First-principles data

According to rev-vdW-DF2, LaHBrI in P-3m1 has a cell volume V of 218.9 Å³ and a number of atoms in the cell of 8. At the r2SCAN level, Ti3In in P4/mmm shows a conventional cell volume (Z = 1) of 72.53 Å³. At the SevenNet-l3i5 (machine-learned potential) level, FePt6Cd in P4/mmm shows a volume of the conventional unit cell of 125.1 Å³ and a number of atoms in the cell of 8. At the PET-OMAD-S+D3(BJ) (machine-learned potential) level, Cd2SeS in P3m1 shows a unit cell volume of 102.4 Å³ and a number of formula units Z of 1. According to r2SCAN, RePt3O6 in Cmmm has a volume of the unit cell of 227.4 Å³ and a number of formula units Z of 2. At the r2SCAN level, Ra2GdNbO6 in Fm-3m shows a unit cell volume of 635.2 Å³, a number of atoms in the cell of 40 and a volume per atom of 15.88 Å³. At the MACE-MPA-0 (machine-learned potential) level, WMoO6 in P4cc shows a conventional cell volume of 230.7 Å³, a number of formula units Z of 2 and a volume per atom of 14.42 Å³. According to PBEsol, CuInW2Se8 in C2/c has a volume of the unit cell (Z = 4) of 1074 Å³ and a volume per atom of 22.37 Å³. At the OFR2 level, RhAu in Fddd shows a cell volume V (Z = 8) of 246.0 Å³. At the r2SCAN level, CoRh3Ir2P3 in Pmmm shows a unit cell volume (18 atoms) of 245.3 Å³ and a volume per atom of 13.63 Å³. At the PBEsol level, CdZn5S4Se2 in Cm shows a unit cell volume (Z = 2) of 504.5 Å³. At the r2SCAN level, Na2YScSeS3 in Pm shows a unit-cell volume of 176.9 Å³ and a number of formula units Z of 1.